DFT results

According to DFT (r2SCAN), CaInGa6 (Pmm2, No. 25) has an average partial charge on calcium by Bader partitioning of 1.37 e, an average partial charge on indium by Bader partitioning of 0.09 e and an average partial charge on gallium by Bader partitioning of -0.24 e.